Compound & Space group & Case & Functional & Remark & Result & expt. \\
\hline
Cs₂GeSe₃ & C2/m, no. 12 & - & r2SCAN+rVV10 shifted to the HSE06 gap & - & long-wavelength index of refraction 2.08; optical dielectric constant 4.33; 589 nm refractive index 2.19; zero-frequency electronic birefringence Δn(0) 0.143; optical birefringence at 589 nm 0.176; constringence 12 & - \\
C₁₆H₁₆O₅ & P2₁, no. 4 & - & r2SCAN+rVV10 & - & mean net atomic charge of C from Bader analysis 0.25 e; mean net atomic charge of H from Bader analysis 0.12 e; mean net atomic charge of O from Bader analysis -1.20 e & - \\
Al₃In₄P₆Sb & R3m, no. 160 & - & r²SCAN & - & bulk modulus B 71 GPa & - \\
(112̄0)-oriented In₄Ni₂Mg surface & R3̄m, no. 166 & t_film = 10.7 Å & GGA-PBEsol & - & surface energy 0.97 J m-2 & - \\
Ca₂NaRbI₆ & R3, no. 146 & - & r2SCAN+rVV10 & - & calculated smallest valence-to-conduction band separation at the same k-point 4.56 eV; calculated band gap in the presence of spin-orbit coupling 4.28 eV & - \\
BeMg₂STe₂ & Imm2, no. 44 & - & r²SCAN & - & lowest q = 0 optical phonon frequency ν_opt (minus sign if imaginary) 29.00 1/cm; average electronic part of the relative permittivity 5.220; zero-frequency electronic refractive index (directional average) 2.285 & - \\
NbSiAs & P4/nmm, no. 129 & - & r2SCAN + spin-orbit coupling & The undoped crystal's own electrons and holes change the coefficient by 10 μV/K or more up to 10²¹ per cm³ at 300 K, up to 10²¹ at 600 K and up to 10²¹ at 900 K, and the second set's often at heavier doping and lower temperature too. Those values, of which some even have their sign reversed, hang on the overlap, and on giving electrons and holes the same relaxation time. r2SCAN can close a real gap. HSE06 gives these bands no gap & ratio of electrical conductivity to relaxation time at 300 K without doping 80 ×10¹⁸ per Ω m s; ratio of electrical conductivity to relaxation time at 600 K without doping 91 ×10¹⁸ per Ω m s; ratio of electrical conductivity to relaxation time at 900 K without doping 100 ×10¹⁸ per Ω m s & - \\
Ga₄CuY & Cmcm, no. 63 & - & r²SCAN & - & shear modulus G 34.3 GPa; elastic modulus (E) 90.7 GPa; Poisson ratio 0.32; density 6.86 g/cm3; bulk modulus 86.1 GPa; universal elastic anisotropy index 1.0 & - \\
Al₂Y₂SrGe₂Te₃ & Cm, no. 8 & - & r2SCAN+rVV10 & - & V/N 28.6 Å³ per atom & - \\
Mg₃LaP₃ & R3̄, no. 148 & - & r²SCAN & - & mh* (ab plane) 1.2 m_e; hole mass parallel to the c-axis 0.27 m_e & - \\
RbAgCu2Cl4 & I222 & - & r2SCAN+rVV10 & - & mean net atomic charge of Rb from Bader analysis 0.86 e; mean net atomic charge of Ag from Bader analysis 0.58 e; mean net atomic charge of Cu from Bader analysis 0.55 e; mean net atomic charge of Cl from Bader analysis -0.64 e & - \\
BaGeTe₃ & C2/m, no. 12 & - & r2SCAN+rVV10 & - & shear modulus G 7.3 GPa; elastic modulus (E) 20.0 GPa; Poisson ratio 0.37; density 5.45 g/cm3; bulk modulus 23.1 GPa; universal elastic anisotropy index 12 & - \\
PbLi₂RbF₅ & P4/mmm, no. 123 & - & r²SCAN & - & ΔHf -2.89 eV per atom & - \\
Zn₄Cu₂La₃ & C2/m, no. 12 & - & r²SCAN & - & elastic constant C44 26.3 GPa; elastic constant C55 11.6 GPa; elastic constant C66 25.9 GPa; elastic constant C15 -0.4 GPa; elastic constant C25 -6.0 GPa; elastic constant C35 4.0 GPa & - \\
DyTlSe₂ & R3̄m, no. 166 & N atom occupying a Se lattice site (NSe) & r2SCAN+rVV10 with HSE06 band edges & 4f levels left out & ε(-1/0) − Ev 0.01 eV; Ec − ε(-1/0) 1.69 eV & - \\
Ga₂Fe₆N & P4/mmm, no. 123 & (001) biaxial strain, ε = +1.6% & GGA-PBEsol & - & calculated VBM–CBM gap 0.00 eV & - \\
TaHfSSe₃ & P3m1, no. 156 & neutral antisite Ta on the Hf sublattice (TaHf), periodic cell with 24 atoms & r²SCAN & - & average DOS within approximately ±0.4 eV of the Fermi level 0.419 states/eV per atom & - \\
Zr₂Ba₂N₅ & P4/mmm, no. 123 & - & DFT-LDA & - & calculated VBM–CBM gap 0.00 eV & - \\
TcTe2O6 & I4cm & - & HSE & - & calculated smallest valence-to-conduction band separation at the same k-point 2.60 eV; density 5.51 g/cm3; energy above the convex hull of competing phases 47 meV per atom & - \\
PaCsO₃ & Pm3̄m, no. 221 & - & HSE & - & calculated smallest valence-to-conduction band separation at the same k-point 4.95 eV; density 7.97 g/cm3; energy above the convex hull of competing phases 35 meV per atom & - \\
InMg₂Si & P2₁/m, no. 11 & - & r²SCAN & - & Vzz(In) -8.77 ×10²¹ V/m²; indium electric field gradient (EFG) asymmetry parameter 0.41; magnitude of e²qQ/h at the In site 164 MHz; In NQR frequency ν_NQR (highest line) 26.9 MHz; Vzz(Si) -1.12 ×10²¹ V/m²; silicon electric field gradient (EFG) asymmetry parameter 0.70 & - \\
PtPd₂LaGe & I4mm, no. 107 & - & r²SCAN & - & Vzz(La) 3.54 ×10²¹ V/m²; lanthanum electric field gradient (EFG) asymmetry parameter 0.00; magnitude of e²qQ/h at the La site 17.6 MHz; La NQR frequency ν_NQR (highest line) 3.77 MHz; Vzz(Pd) -3.48 ×10²¹ V/m² & - \\
PrPbTlBr₆ & P3̄1c, no. 163 & - & r2SCAN+rVV10 & - & ΔHf -1.48 eV per atom & - \\
CuRhNiTa & I4̄m2, no. 119 & - & r²SCAN & - & σ_abs/V for a small spherical nanoparticle in water at λ = 400–700 nm 10 μm²/μm³; σ_abs/V for a small spherical nanoparticle in water at λ = 700–1350 nm 3.9 μm²/μm³ & - \\
FeBiO₃ & R3m, no. 160 & - & PBEsol+U & without LO-TO splitting & highest-frequency Γ mode without LO–TO splitting 604 1/cm & FeBiO3 (R3c): highest zone-centre phonon 598.84 cm⁻¹ (E mode, highest Raman-active mode) \\
(1 0 0)-oriented InPt₂Y surface & P2₁/m, no. 11 & t_film = 10.5 Å & GGA-PBEsol & - & surface energy 0.95 J m-2 & - \\
(C₆H₄S₄)(C₆O₂I₄) & P1̄, no. 2 & - & r2SCAN+rVV10 & - & energy above the hull (EAH) 385 meV per atom; cohesion energy 4.69 eV per atom; density 3.12 g/cm3; formation enthalpy with spin-orbit coupling 0.141 eV per atom & - \\
RhLaBN & P4/nmm, no. 129 & - & r²SCAN & - & distance between the nearest boron and nitrogen atoms 1.46 Å; distance between the nearest rhodium and boron atoms 2.22 Å; distance between the nearest lanthanum and nitrogen atoms 2.50 Å & - \\
PdPtAg10 & C2/m & - & MACE-MPA-0 (machine-learned potential) & - & vt (polycrystal) 1.727 km/s; Debye temperature (elastic) 222.7 K & - \\
Ni₂Zr₆N & C2/m, no. 12 & - & r²SCAN & - & CIE 1976 lightness 79; redness (a*) 0.00; b* 5; C* (CIELAB color) 5 & - \\
AlGa₄Mg₂ & I4/mmm, no. 139 & - & r²SCAN & - & unscreened free-carrier plasma energy ħω_p 5.05 eV; minimum Drude plasma frequency over polarization directions 3.97 eV; energy of the lowest-lying plasmon 13.72 eV; solar absorptivity of the opaque material 32 %; daylight transmittance of a 10 nm film 9 %; width of the hyperbolic region 0.00 eV & - \\
La₅Si₂Bi₂ & Cmce, no. 64 & - & r2SCAN+rVV10 & - & ΔHf -0.97 eV per atom & - \\